Computed values

r2SCAN meta-GGA gives Sc6Mg3O (R-3m, #166) an electrons per atom (filled shells, Sc 3d) of 1.9, a band centre from the Fermi level (filled shells, Sc 3d) of -1.09 eV, an electrons per atom (filled shells, O 2p) of 5.0 and a band centre from the Fermi level (filled shells, O 2p) of -6.72 eV.
r²SCAN+D3(BJ)-ATM gives a neutral vacancy on the scandium sublattice (V_Sc) (site 1 of 2) in Sc2GaAl3N6 (P3m1, #156) (48-atom cell) (remark: doubtful: the moment doesn't fit the electron count, so bands are partly filled on this k-mesh) a net spin moment of the cell of 2.267 μB and a largest spin moment on one atom of 0.274 μB.
r2SCAN meta-GGA gives Mn2CrGeS6 (R3, #146) (at 600 K) a cubic forces at classical thermal displacements percent of harmonic of 26, a four phonon percent of heat carrying phonons scattering of 9 and a tunnelling percent of conductivity of 23.
r2SCAN meta-GGA predicts that Ta5AlSi2 (I4/mcm) has a unscreened plasma energy of free electrons of 2.70 eV, a least unscreened plasma energy over polarisations of 2.50 eV, a lowest plasmon of 20.62 eV, a sunlight absorbed by an opaque piece of 44 %, a daylight through a 10 nm film of 24 % and a width of hyperbolic range of 0.00 eV.